Computed values

With r2SCAN, we obtain for monoclinic KLiYF₅ (space group P2₁/c) a √⟨u_a²⟩ of Y at 298 K of 0.078 angstrom, a square root of the b-axis mean-square displacement of Y at 298 K of 0.085 angstrom, a root-mean-square displacement of yttrium along the c axis at 298 K of 0.078 angstrom, a √⟨u_a²⟩ of F at 298 K of 0.108 angstrom, a square root of the b-axis mean-square displacement of F at 298 K of 0.124 angstrom and a root-mean-square displacement of fluorine along the c axis at 298 K of 0.110 angstrom.
Calculations on Heusler ErAg₂In with r2SCAN (remark: metallic, and in good metals electrons carry most of the heat) yield a ratio of bulk modulus to shear modulus of 3.20, a longitudinal sound velocity of 3.55 km/s, a transverse speed of sound of 1.67 km/s, an average elastic wave velocity vm of 1.88 km/s, a θD of 204 K and a lower limit of lattice thermal conductivity of 0.51 W/mK.
With r2SCAN, we obtain for tetragonal Sr₂Ta₅O₉ (space group P4/mmm) a visible light transmittance of a 10 nm film of 57 %, a spectral extent of optical hyperbolicity of 0.62 eV and an average interband ε₂ between 800 and 2500 nm of 7.0.
With PBE0, we obtain for Al on Si's site next to P on Si's site in HfSiO4 (space group I41/amd) (remark: Al_Si–P_Si(-4) has rearranged away from the named sites; some electrons of Al_Si–P_Si(-4) may be the host's own; some electrons of P_Si(-3) may be the host's own) a complex binding energy ((Al_Si–P_Si)′′′′ formed from Al_Si′ + P_Si′′′, isolated defects minus complex) of -0.70 eV.